- RbRhUS3 in Cmcm: r²SCAN ⟨V$_{Bader}$⟩(Rb) 26.8 Å³, ⟨V$_{Bader}$⟩(Rh) 18.4 Å³, ⟨V$_{Bader}$⟩(U) 18.3 Å³, ⟨V$_{Bader}$⟩(S) 27.0 Å³
- RuIrSi$_{2}$ in Cm, No. 8: r²SCAN ⟨V$_{Bader}$⟩(Ru) 15.2 Å³, ⟨V$_{Bader}$⟩(Ir) 17.9 Å³, ⟨V$_{Bader}$⟩(Si) 9.3 Å³
- C$_{14}$H$_{14}$Cu$_{2}$I$_{2}$N$_{4}$ in C2/c, No. 15: r²SCAN+rVV10 ⟨V$_{Bader}$⟩(Cu) 13.8 Å³, ⟨V$_{Bader}$⟩(C) 9.8 Å³, ⟨V$_{Bader}$⟩(N) 13.5 Å³, ⟨V$_{Bader}$⟩(H) 6.7 Å³, ⟨V$_{Bader}$⟩(I) 48.7 Å³
- CeUO$_{4}$ in R$\bar{3}$m, No. 166: r²SCAN+U ⟨V$_{Bader}$⟩(Ce) 16.7 Å³, ⟨V$_{Bader}$⟩(U) 14.9 Å³, ⟨V$_{Bader}$⟩(O) 12.7 Å³
- Hf$_{3}$Mo$_{2}$Zn in Cmmm, No. 65: r²SCAN ⟨V$_{Bader}$⟩(Hf) 15.3 Å³, ⟨V$_{Bader}$⟩(Mo) 21.9 Å³, ⟨V$_{Bader}$⟩(Zn) 18.9 Å³
- La$_{2}$PN in P2/c, No. 13: r²SCAN ⟨V$_{Bader}$⟩(La) 22.8 Å³, ⟨V$_{Bader}$⟩(P) 32.8 Å³, ⟨V$_{Bader}$⟩(N) 19.8 Å³
- LaIr$_{6}$Ge$_{3}$Si in P$\bar{6}$m2, No. 187: r²SCAN ⟨V$_{Bader}$⟩(La) 18.9 Å³, ⟨V$_{Bader}$⟩(Ir) 18.1 Å³, ⟨V$_{Bader}$⟩(Ge) 12.7 Å³, ⟨V$_{Bader}$⟩(Si) 7.3 Å³
- CdGaIBr$_{4}$ in C2/m, No. 12: r²SCAN+rVV10 ⟨V$_{Bader}$⟩(Cd) 21.7 Å³, ⟨V$_{Bader}$⟩(Ga) 13.0 Å³, ⟨V$_{Bader}$⟩(I) 48.6 Å³, ⟨V$_{Bader}$⟩(Br) 40.9 Å³
- Y$_{2}$Cu$_{3}$AgGe$_{4}$ in P$\bar{4}$m2, No. 115: r²SCAN ⟨V$_{Bader}$⟩(Y) 16.0 Å³, ⟨V$_{Bader}$⟩(Cu) 14.9 Å³, ⟨V$_{Bader}$⟩(Ag) 19.0 Å³, ⟨V$_{Bader}$⟩(Ge) 19.8 Å³
- AgTa3O8 in P21/c: r²SCAN ⟨V$_{Bader}$⟩(Ag) 17.2 Å³, ⟨V$_{Bader}$⟩(Ta) 9.4 Å³, ⟨V$_{Bader}$⟩(O) 13.0 Å³
- La2ThS5 in Pnma: r²SCAN ⟨V$_{Bader}$⟩(La) 20.8 Å³, ⟨V$_{Bader}$⟩(Th) 20.0 Å³, ⟨V$_{Bader}$⟩(S) 26.7 Å³
- Nb$_{4}$Mo$_{2}$Ge$_{3}$C$_{3}$ in C2/c, No. 15: r²SCAN ⟨V$_{Bader}$⟩(Nb) 12.8 Å³, ⟨V$_{Bader}$⟩(Mo) 13.5 Å³, ⟨V$_{Bader}$⟩(Ge) 18.9 Å³, ⟨V$_{Bader}$⟩(C) 10.8 Å³